DFT results

According to r2SCAN, quasi-harmonic to first order, at constant pressure, with the electrons' part, if any, N1 Ti2 Zr1 (Cmmm) has a heat capacity at constant pressure at 300 K by r2SCAN of 84.0 J/(mol K). According to r2SCAN, quasi-harmonic to first order, at constant pressure, with the electrons' part, if any, Hf1 O4 Pt1 (Pmn21) has a heat capacity at constant pressure at 300 K by r2SCAN of 111.0 J/(mol K).